Simulation summary

1. kalininite (ZnCr2S4): r²SCAN unit cell volume (Z = 8) 1001 Å³
2. Na2FeAlO4 (P2/m): r2SCAN+U volume of the unit cell (Z = 1) 80.16 Å³
3. LiCaSb (P4/nmm, tetragonal): r²SCAN unit cell volume 150.2 Å³, number of atoms in the cell 6, volume per atom 25.03 Å³
4. InAl2GaP3As (Amm2, orthorhombic): MACE-MPA-0+D3(BJ) (machine-learned potential) unit cell volume 354.1 Å³, number of formula units Z 2, volume per atom 22.13 Å³
5. Ni2Ge (P6_3/mmc, hexagonal): r²SCAN volume of the conventional unit cell 69.08 Å³, number of formula units Z 2, volume per atom 11.51 Å³
6. Cs2Cu3Au3S4 (Cm): r2SCAN+rVV10 unit cell volume 527.8 Å³, number of formula units Z 2, volume per atom 21.99 Å³
7. ordered Cd0.5Zn0.5S (P-4m2, tetragonal): r²SCAN unit-cell volume (4 atoms) 88.83 Å³
8. Bi2Se3O10 (C2/c, monoclinic): PET-MAD-S 1.6 (machine-learned potential) cell volume V 896.3 Å³, number of atoms in the cell 60, volume per atom 14.94 Å³